With r2SCAN, we obtain for the Mössbauer hyperfine parameters of 119Sn in Cs3 F7 Sn1 (space group P4/mbm) an isomeric shift of Sn referred to CaSnO3 or SnO2 of -0.24 mm/s, a QS(Sn) of -0.14 mm/s, a tin electric field gradient (Vzz) of 1.70 ×10²¹ V/m² and a Sn-site field-gradient asymmetry parameter of 0.37. With HSE06, we obtain for As1 Ba1 Ca2 P1 (space group P4mm) an electron effective mass of 0.31 m_0. With r2SCAN, we obtain for Ag4 Au1 F1 (space group P4/mmm) a bulk modulus B0 of 111 GPa. Calculations on HfRhIn (space group P-62m) with r2SCAN yield a DOS at the Fermi level of 0.46 per eV per atom. Calculations on Al1 Ga1 Hf1 Zn1 (space group Pmmm) with r2SCAN yield a lightness in the CIE L*a*b* color space of 78, a redness (a*) of -3, a yellowness (b*) of -2 and a chroma (C*ab) of 3. Calculations on a carbon atom occupying an oxygen lattice site next to a vacant oxygen site (C_O–Va_O) in β-gallium oxide (space group C2/m) with r2SCAN (remark: the host may rearrange around C_O–v_O(+4); the host may rearrange around C_O(+2)) yield a binding energy of the complex ((C_O-Va_O)⁴⁺ formed from C_O²⁺ + Va_O²⁺, positive if bound) of -0.45 eV. With HSE06 + SOC, we obtain for hole-type charge carriers in La2 S5 Sn1 Zn1 (space group Cmc21) a Seebeck coefficient α for a doping density of 1e+18/cm³ at 300 K of 525 μV K⁻¹, a Seebeck coefficient α for a doping density of 1e+19/cm³ at 300 K of 330 μV K⁻¹, a Seebeck coefficient α for a doping density of 1e+20/cm³ at 300 K of 155 μV K⁻¹ and a Seebeck coefficient α for a doping density of 1e+21/cm³ at 300 K of 54 μV K⁻¹. Calculations on MoSi2-type FeAl2 (space group I4/mmm) with r2SCAN (remark: The state that began with all its spins parallel has lost its moments, and lies 18 meV per spin above this order in r2SCAN, which is far less than parallel spins do in the model. So its spins don't follow the model, and none of these values can be relied on) yield a Curie–Weiss temperature of -1450 K. Calculations on a potassium atom occupying a barium lattice site (K_Ba) in Ba2 O6 Sn1 Ti1 (space group Fm-3m) with r2SCAN with HSE06 band edges (remark: further charges may be stable) yield a ZPL position for electron capture by a center of charge 0 of 4.02 eV, an E_rel (e⁻ capture at q = 0) of 0.78 eV, an avg. phonon energy (e⁻ capture at q = 0) of 56 meV, a lower limit of the Huang-Rhys parameter for electron capture at q = 0 of 13.9, a classical electron capture barrier ΔEb (initial charge 0) of 3.35 eV and a photoluminescence peak energy for radiative recombination of a conduction-band electron with the defect in charge state 0 of 3.24 eV. Calculations on electrons in MgZnTe2 (space group P3m1) with r2SCAN + SOC yield a Seebeck coefficient α for a doping density of 1e+18/cm³ at 600 K of -346 μV K⁻¹, a Seebeck coefficient α for a doping density of 1e+19/cm³ at 600 K of -165 μV K⁻¹ and a Seebeck coefficient α for a doping density of 1e+20/cm³ at 600 K of -59 μV K⁻¹. With r2SCAN, we obtain for Cu1 N2 P1 (space group I-42d) a bulk modulus B0 of 222 GPa. With r2SCAN+U shifted to the HSE06 gap, we obtain for F3 Fe4 O5 (space group P-1) a n (λ = 589 nm, E at 33° to a) of 1.83, a RI at 589 nm (26° from the c axis) of 2.19 and an index of refraction at 40° to the b-axis for a wavelength of 589 nm of 3.21.